DFT results

Q: What does HSE06 + spin-orbit coupling give for hole carriers in tetragonal ZrSrO₃ in I4/mcm, no. 140?
A: The S at carrier concentration 1e+18 cm⁻³ and T = 300 K is 732 uV/K, the S at carrier concentration 1e+19 cm⁻³ and T = 300 K is 534 uV/K, the S at carrier concentration 1e+20 cm⁻³ and T = 300 K is 337 uV/K and the S at carrier concentration 1e+21 cm⁻³ and T = 300 K is 151 uV/K.

Task: estimate the HSE06 + spin-orbit coupling result for electron carriers in AuY₃O₆ in P-1, no. 2.
Answer: S at carrier concentration 1e+18 cm⁻³ and T = 300 K -647 uV/K, S at carrier concentration 1e+19 cm⁻³ and T = 300 K -449 uV/K, S at carrier concentration 1e+20 cm⁻³ and T = 300 K -253 uV/K and S at carrier concentration 1e+21 cm⁻³ and T = 300 K -74 uV/K